## ScMgNi in No. 107
r2SCAN meta-GGA results
wavelength of the dip in R(λ): 550 nm
reflectance R(λ_dip): 41 %

## Ga6Al7 in No. 12
r2SCAN meta-GGA results
ε2 at 0.5 eV excluding the intraband (Drude) term: 273
ε2 at 0.75 eV excluding the intraband (Drude) term: 140
ε2 at 1 eV excluding the intraband (Drude) term: 88
ε2 at 1.25 eV excluding the intraband (Drude) term: 67
ε2 at 1.5 eV excluding the intraband (Drude) term: 46
ε2 at 2 eV excluding the intraband (Drude) term: 22